Computed values

Formula & Space group & Functional & Remark & Result \\
\hline
tetragonal AgTi$_4$ & I4/mmm & r2SCAN+SOC & - & volume of the conventional unit cell 171.8 Å³; number of atoms in the cell 10; volume per atom 17.18 Å³ \\
strontianite (strontium carbonate) & Pnma & r2SCAN meta-GGA & - & volume of the conventional unit cell 258.2 Å³; number of formula units Z 4 \\
tetragonal ordered Ga$_{0.5}$Al$_{0.5}$Sb & P-4m2 & DFT-LDA & - & volume of the conventional unit cell (4 atoms) 112.4 Å³; volume per atom 28.09 Å³ \\
orthorhombic Al$_6$CuCo$_5$ & Cmmm & HSE06 hybrid DFT & doubtful & volume of the conventional unit cell (Z = 2) 287.5 Å³ \\
monoclinic Gd$_2$Na$_2$Sb$_2$Se$_9$ & C2/m & r2SCAN+rVV10 & - & volume of the conventional unit cell 3109 Å³; number of atoms in the cell 120 \\
monoclinic Sb$_2$Se$_2$S & P2$_1$/m & r2SCAN+rVV10 & - & volume of the conventional unit cell (10 atoms) 286.6 Å³ \\
BaNi9Si4 & I4/mcm & GGA-PBE & - & volume of the conventional unit cell (56 atoms) 723.0 Å³ \\
trigonal ordered CsLaTe$_{0.5}$Se$_{1.5}$ & P3m1 & SevenNet-l3i5 (machine-learned potential) & - & volume of the conventional unit cell (8 atoms) 309.6 Å³ \\
rhombohedral ErNaSe$_2$ & R-3m & HSE06 hybrid DFT & - & volume of the conventional unit cell (hexagonal axes) 304.6 Å³; number of formula units Z 3; volume per atom 25.38 Å³ \\
orthorhombic W$_2$Si$_3$Ge & Amm2 & MACE-MPA-0 (machine-learned potential) & - & volume of the conventional unit cell 167.0 Å³; number of formula units Z 2 \\
orthorhombic rubidium fluoride & Cmcm & r2SCAN meta-GGA & - & volume of the conventional unit cell 166.2 Å³; number of formula units Z 4 \\
Cu3Au-type Ir$_3$Zr & - & PET-OMat-S (machine-learned potential) & - & volume of the conventional unit cell (4 atoms) 62.91 Å³; volume per atom 15.73 Å³ \\
cubic Pt$_7$Nb & Fm-3m & GFN1-xTB (tight binding) & - & volume of the conventional unit cell 545.9 Å³; number of formula units Z 4; volume per atom 17.06 Å³ \\
tetragonal ordered In$_{0.5}$Ga$_{0.25}$Al$_{0.25}$P & I-42m & PET-MAD-S 1.6 (machine-learned potential) & - & volume of the conventional unit cell (16 atoms) 366.6 Å³ \\
ThOTe & P4/nmm & HSE06+D3 & - & volume of the conventional unit cell (Z = 2) 123.6 Å³ \\
ordered Hf$_{0.5}$Zr$_{0.5}$O$_2$ & I4$_1$/a & GGA-PBEsol & - & volume of the conventional unit cell (24 atoms) 262.7 Å³ \\